Computed values

HSE06+D3 run on Y2BiO4Cl [P4mm] finished: magnetic moment = 0.0 μB/atom
optB88-vdW run on rhombohedral Ge1 S2 Sb2 Te2 [R3m], ultrathin sheet, 2 layers finished: cleavage energy = 0.9 J/m2
DD-r2SCANH with spin-orbit coupling run on AgBiSCl2 [Cmcm] finished: computed band gap = 1.9 eV
the free ion's multiplets run on tetragonal Eu1 I1 O4 Sb2 [P4/mmm] finished: free f ion's effective moment at 300 K = 3.1 μB
GGA-PBEsol run on orthorhombic As3 Nb2 Ru3 Ti1 [Amm2] finished: formation energy = -0.6 eV/atom
r²SCAN run on hexagonal F2 Hg1 [P-6m2] finished: density = 8.40 g/cm³, energy above competing phases = 140 meV/atom, cohesive energy = 2.21 eV/atom [experiment: F2 Hg1 (Fm-3m): cohesive energy 2.25 eV per atom (heats of formation)]
r²SCAN run on BaOs2Ge2 [I4/mmm] finished: density = 10.50 g/cm³, energy above competing phases = 167 meV/atom, cohesive energy = 5.42 eV/atom, states at Fermi level = 0.51 per eV per atom
r²SCAN run on trigonal Na1 S1 Se2 Ti2 [P-3m1] finished: magnetic moment = 0.0 μB/atom
PBEsol on HSE06 bands+SOC run on trigonal Ga1 In1 N2 [P3m1], +1.2% biaxial strain in the (0001) plane finished: electron mobility at 300 K (mean over directions) = 1741 cm²/(V s), electron mobility at 300 K (in the strained plane, on average) = 1696 cm²/(V s), electron mobility at 300 K (normal to the strained plane) = 1830 cm²/(V s), hole mobility at 300 K (mean over directions) = 46.23 cm²/(V s), hole mobility at 300 K (in the strained plane, on average) = 53.21 cm²/(V s), hole mobility at 300 K (normal to the strained plane) = 32.26 cm²/(V s)
r²SCAN run on PrYO3 [Pnma] finished: formation energy = -3.7 eV/atom
r²SCAN run on NaCaFeH6 [F-43m] finished: largest atomic moment = 0.83 μB, magnetisation = 0.00 T, lead of parallel spins over the best other order = -1 meV per magnetic atom
r²SCAN run on tetragonal Fe1 Ir3 [P4/mmm] finished: density = 19.14 g/cm³, energy above competing phases = 51 meV/atom, cohesive energy = 6.57 eV/atom, states at Fermi level = 0.73 per eV per atom [experiment: Fe1 Ir3 (chengdeite, Pm-3m): density 19.3 g/cm³ (X-ray density)]